DFT results

Formula	Symmetry	Functional	Result
intermetallic YAuIn	P6₃/mmc	r²SCAN	ε″ (interband, 3 eV) 9.0; ε″ (interband, 5 eV) 6.1
intermetallic Ag₈Au₂Sn	C2/m	r²SCAN	unscreened intraband plasma energy 6.59 eV; smallest principal Drude plasma energy ħω_p 6.21 eV; −Re(ε)/Im(ε) at a wavelength of 633 nm 2.2; solar absorptance of an opaque sample 19 %; visible light transmission (VLT) through a 10 nm film 39 %; energy width ΔE of the hyperbolic window 0.00 eV